Calculated properties

BiSr$_{2}$SbO$_{6}$ (C2/m)
functional: r2SCAN
maximum polar-mode LO frequency ω$_{LO}$: 672 cm⁻¹

TlDySe2 (R-3m)
functional: r²SCAN and r²SCAN+rVV10
maximum polar-mode LO frequency ω$_{LO}$: 200 cm⁻¹

Ba$_{2}$NiB$_{2}$O$_{6}$ (C2/m)
functional: r²SCAN+U and HSE06
maximum polar-mode LO frequency ω$_{LO}$: 1329 cm⁻¹

Li4SrN2 (I41/amd)
functional: r2SCAN
maximum polar-mode LO frequency ω$_{LO}$: 754 cm⁻¹